orthorhombic CaPbHf2O6 (Amm2) was studied in PBEsol, where its unit-cell volume equals 267.4 Å³, its number of formula units Z equals 2 and its volume per atom equals 13.37 Å³. rhombohedral Tl3Nb2Se4 (R-3m) was studied in r2SCAN+rVV10, where its unit-cell volume (hexagonal axes) equals 675.0 Å³, its number of atoms in the cell equals 27 and its volume per atom equals 25.00 Å³.